{"formula": "Co1 Mo6 W1", "sg": "No. 12", "xc": "r2SCAN+rVV10", "remark": "not the ground state", "net moment per formula unit [μB]": 2.24}
{"formula": "Al2 Mn1 Ni1", "sg": "No. 164", "xc": "r2SCAN", "net moment per formula unit [μB]": 0.00}
{"formula": "Bi3 Br15 Sb2", "sg": "No. 36", "xc": "r2SCAN+rVV10", "net moment per formula unit [μB]": 0.00}
{"formula": "Gd1 Ni2 P2", "sg": "No. 139", "xc": "r2SCAN", "remark": "other calculations of this phase find no net moment", "net moment per formula unit [μB]": 6.98}
{"formula": "Au2 Ba1 Sn1 Te4", "sg": "No. 20", "xc": "r2SCAN", "net moment per formula unit [μB]": 0.00}
{"formula": "F11 Ni6 O1", "sg": "No. 38", "xc": "r2SCAN", "remark": "other calculations of this phase find no net moment", "net moment per formula unit [μB]": 0.99}
{"formula": "Ba2IrNiO6", "sg": "Fm-3m", "xc": "PBEsol+U", "remark": "other calculations of this phase find no net moment", "net moment per formula unit [μB]": 4.88}
{"formula": "Mn2 S5 Sc2", "sg": "No. 160", "xc": "r2SCAN+rVV10", "net moment per formula unit [μB]": 0.00}
{"formula": "TiNbCu", "sg": "P4/nmm", "xc": "r2SCAN", "net moment per formula unit [μB]": 0.00}
{"formula": "Al1 Fe1 Sn1", "sg": "No. 107", "xc": "r2SCAN", "remark": "other calculations of this phase find no net moment", "net moment per formula unit [μB]": 1.00}
{"formula": "Pb1 S1", "sg": "No. 63", "xc": "PBE", "net moment per formula unit [μB]": 0.00}
{"formula": "Sr2CoOsO6", "sg": "P-1", "xc": "r2SCAN", "net moment per formula unit [μB]": 0.00}